Crystal, Symmetry, Functional, Result
PtNi3Ge2Si2, Pm, SevenNet-l3i5 (machine-learned potential), cell volume V 109.9 Å³; number of formula units Z 1
LaAuN, P4/nmm, AM05, cell volume V 106.2 Å³; number of formula units Z 2
Ag5Ga3, Immm, r2SCAN, cell volume V 274.4 Å³; number of atoms in the cell 16
K2AgBr7, I4/mmm, MS1, cell volume V (Z = 2) 740.7 Å³; volume per atom 37.04 Å³
BaAsF5, P-1, r2SCAN, cell volume V 222.6 Å³; number of formula units Z 2
CsHgBr3, Pm-3m, PET-MAD-S 1.6 (machine-learned potential), cell volume V (5 atoms) 175.1 Å³
Zn5CdS2SeTe3, Cm, r2SCAN, cell volume V (24 atoms) 609.0 Å³; volume per atom 25.37 Å³
beryllium aluminium oxide, Imma, r2SCAN, cell volume V (Z = 8) 457.0 Å³
CaIrPtSi2, I-4m2, PBEsol, cell volume V 165.3 Å³; number of atoms in the cell 10
chalcopyrite-type zinc tin antimonide, -, PBE, cell volume V (Z = 4) 523.4 Å³
rock-salt YN, Fm-3m, PET-OMat-S (machine-learned potential), cell volume V (Z = 4) 117.9 Å³
LaRu2GeP, I4mm, mBEEF, cell volume V (10 atoms) 174.9 Å³; volume per atom 17.49 Å³
Nb3SiB5, P-62m, r2SCAN, cell volume V 91.53 Å³; number of atoms in the cell 9; volume per atom 10.17 Å³
Tl4Ga4SSe7, Pm, PET-MAD-S 1.6+D3(BJ) (machine-learned potential), cell volume V (16 atoms) 432.4 Å³
podlesnoite (BaCa2(CO3)2F2), -, r2SCAN, cell volume V (52 atoms) 686.9 Å³; volume per atom 13.21 Å³
Sr3BiN, Pm-3m, HSE06, cell volume V (5 atoms) 142.0 Å³
Ti7TaC4, R3m, PBEsol, "cell volume V (hexagonal axes, 36 atoms) 471.2 Å³"
fluorite-type nickel disilicide, -, PBE, cell volume V 161.4 Å³; number of atoms in the cell 12
Bi2TiO5, Cmc21, r²SCAN+rVV10, cell volume V 481.0 Å³; number of formula units Z 4
Ti3WCN, Imm2, PBE, cell volume V 154.6 Å³; number of atoms in the cell 12
Sc2RuP, Amm2, HSEsol, cell volume V 136.3 Å³; number of formula units Z 2
KGeClF2, P21/m, r2SCAN, cell volume V 222.4 Å³; number of formula units Z 2
cubic perovskite lead titanium oxide, -, PBEsol+U, cell volume V 61.04 Å³; number of formula units Z 1; volume per atom 12.21 Å³
Ag, Im-3m, PBE, cell volume V (2 atoms) 35.96 Å³